Simulation summary

formula  space group  method  cell volume V (30 atoms) [Å³]
Pb3HfTi2O9  Cmmm, orthorhombic  PBEsol+U  386.3